Compound & Space group & Method & Result \\
\hline
Rb2CeNpN4 & P2/m & r²SCAN shifted to the HSE06 gap & refractive index at 589 nm nearly normal to the ab plane 2.32; b-axis refractive index at 589 nm 2.88; index of refraction at 6° to the a-axis for a wavelength of 589 nm 3.04 \\
RbAgUSe3 & Cmcm & r²SCAN+rVV10 shifted to the HSE06 gap & index of refraction for a-polarized light (589 nm) 2.82; b-axis refractive index at 589 nm 2.35; RI at 589 nm (along c) 2.73 \\
Tl4Y3NpS8 & R-3m & r²SCAN+rVV10 shifted to the HSE06 gap & ordinary refractive index at 589 nm 2.86; RI at 589 nm (along c) 2.74 \\
Tl2ReCl2F4 & C2/m & r²SCAN+rVV10 shifted to the HSE06 gap & n(589 nm) at 25° from c 1.88; b-axis refractive index at 589 nm 1.93; index of refraction at 22° to the a-axis for a wavelength of 589 nm 2.04 \\
RbCe(SO4)2·H2O & P2_1/c & r²SCAN+U shifted to the HSE06 gap & b-axis refractive index at 589 nm 1.55; n(589 nm) at 49° from c 1.57; index of refraction at 20° to the a-axis for a wavelength of 589 nm 1.58 \\
Rb2RhAgH6 & P-3m1 & r²SCAN shifted to the HSE06 gap & ordinary refractive index at 589 nm 1.86; RI at 589 nm (along c) 2.21 \\
ordered Mg0.5Hg0.5O & C2/c & r²SCAN shifted to the HSE06 gap & b-axis refractive index at 589 nm 2.08; RI at 589 nm (along c) 2.24; n(589 nm) for E ⊥ bc 2.50 \\
PtSnO4 & I41md & r²SCAN shifted to the HSE06 gap & ordinary refractive index at 589 nm 2.43; RI at 589 nm (along c) 2.56 \\